Computed values

CaPd3O4 in Pm-3n was studied in r2SCAN, where its bulk modulus equals 184 GPa. ZrAuGa in P6_3mc was studied in PBEsol, where its bulk modulus equals 137 GPa. Within PET-MAD-S 1.6 (machine-learned potential), Ge2CSn3Si2 in Cm is found to have a bulk modulus of 76 GPa. VCr3Al in Cm was studied in r2SCAN, where its bulk modulus equals 114 GPa. Within RPBE, Reuss's bound, as under hydrostatic pressure, trippkeite (CuAs2O4) (remark: it relaxed far from the starting structure) is found to have a bulk modulus of 1 GPa. Ta5Nb5Mo2 in P4/mmm was studied in r2SCAN, where its bulk modulus equals 200 GPa. Within r2SCAN, VW3P8 in Cm is found to have a bulk modulus of 185 GPa. Y4GeN3 in P6_3/mmc was studied in r2SCAN, where its bulk modulus equals 133 GPa. KCdAsO4 in R-3 was studied in r2SCAN, where its bulk modulus equals 59 GPa. BaInGeH in P3m1 was studied in HISS, where its bulk modulus equals 45 GPa. Y4Sc in I4/mmm was studied in r2SCAN, where its bulk modulus equals 41 GPa. Within BEEF-vdW, HfPtSSe3 in Pm is found to have a bulk modulus of 21 GPa. Within HSE06+D3(BJ), MgBi2Te4 in R-3m is found to have a bulk modulus of 45 GPa. Within r2SCAN, Fe2PdPt in Cmmm is found to have a bulk modulus of 199 GPa. HfCoNiPt in Pmmm was studied in r2SCAN, where its bulk modulus equals 211 GPa. ZnYScAl in F-43m was studied in HSE06, where its bulk modulus equals 71 GPa.